compound; space group; case; functional; remark; optical index n; birefringence Δn; experiment
defect stannite In2HgTe4; -; after r2SCAN+rVV10 structural relaxation; r²SCAN with spin-orbit coupling; by independent particles and with the shift to HSE06's gap, at long wavelengths; 3.13; 0.0243; -
Tm2CaO4; Pnma, no. 62; -; HSE06, of the electrons alone, at long wavelengths; -; 1.917; 0.049; -
kyawthuite (BiSbO4); -; -; BLYP; of the electrons alone, at long wavelengths; 2.35; 0.199; -
ceria (CeO2); -; based on the r2SCAN crystal structure; r²SCAN with independent particles and r²SCAN's gap, at 589 nm; -; 3.15; 0.000; refractive index 2.4